DFT results

When rhombohedral HfYN₂ (R3̄m, no. 166) is calculated with DFT-r2SCAN, the magnetic moment is 0.00 μB/formula unit.
We ran DFT-r2SCAN on inverse perovskite PbEu₃O and found that its magnetic moment is 21.01 μB/formula unit.
We ran r2SCAN+U on monoclinic tungsten dioxide (P2₁/c, no. 14) and found that its magnetic moment is 0.00 μB/formula unit.
We ran DFT-r2SCAN on FeRu (Pm-3m) (remark: not the ground state) and found that its magnetic moment is 3.96 μB/formula unit.
We ran OFR2 on Mn2CoPt (P4/mmm) and found that its magnetic moment is 8.79 μB/formula unit.
We ran LAK on rhombohedral FeBiScMnO₆ (R3, no. 146) (remark: another spin order may be lower) and found that its magnetic moment is 7.27 μB/formula unit.
We ran DFT-r2SCAN on monoclinic MnReGe₂ (P2₁/c, no. 14) and found that its magnetic moment is 0.00 μB/formula unit.
We ran DFT-HSE06 on monoclinic Ba₂I₃Br (C2/m, no. 12) and found that its magnetic moment is 0.00 μB/formula unit.
We ran DFT (LDA) on Sr2RhO4 (I4/mmm) and found that its magnetic moment is 0.60 μB/formula unit.
We ran BLYP on rhombohedral PdCo₅ (R32, no. 155) and found that its magnetic moment is 8.60 μB/formula unit.
When rhombohedral Mg₅O₆H₂ (R3̄m, no. 166) is calculated with r2SCAN+rVV10, the magnetic moment is 0.00 μB/formula unit.
When Ba2La2N3Br (R-3m) is calculated with r2SCAN+rVV10, the magnetic moment is 0.00 μB/formula unit.